Calculated properties

DFT-r2SCAN predicts that the cesium lithium zinc hydride CsLiZn2H6 in C2/c has an energy of formation of -0.21 eV/atom.
DFT-r2SCAN predicts that intermetallic RuPdZnSn in Pmmm has a field gradient Vzz (Sn) of -12.6 ×10²¹ V/m² and a field gradient's asymmetry (Sn) of 0.61.
DFT-r2SCAN predicts that Cd2Zn3S2Se3 in Imm2 (biaxially strained by +1.5% in the (001) plane, cell otherwise fixed) has a lowest optical phonon at the zone centre (negative if imaginary) of 38.02 cm⁻¹, a mean electronic relative permittivity of 6.158 and a long-wavelength refractive index (mean over directions) of 2.482.
DFT-HSE06 gives the magnesium tantalum vanadium oxide MgTaV2O6 in P1 a calculated least direct gap of 1.57 eV and a calculated band gap with spin-orbit coupling of 1.45 eV.
LAK predicts that intermetallic TiPt2Ag in I4/mmm has an energy of formation of -0.60 eV/atom.
DFT-r2SCAN gives CaCu5-type LaCu5 a rms displacement at 298 K (La, c) of 0.121 Å, a rms displacement at 298 K (La, perpendicular to c) of 0.089 Å, a rms displacement at 298 K (Cu, c) of 0.086 Å and a rms displacement at 298 K (Cu, perpendicular to c) of 0.099 Å.
r2SCAN and PBEsol+U gives the silver chromium hafnium sulfide AgCrHfS4 in Cm a static permittivity of 23.9.
r2SCAN with spin–orbit coupling predicts that free holes in CdSeO4·H2O in P21/c has a Seebeck coefficient at 600 K (doping 1e+18 per cm³) of 726 μV/K, a Seebeck coefficient at 600 K (doping 1e+19 per cm³) of 528 μV/K, a Seebeck coefficient at 600 K (doping 1e+20 per cm³) of 331 μV/K and a Seebeck coefficient at 600 K (doping 1e+21 per cm³) of 144 μV/K.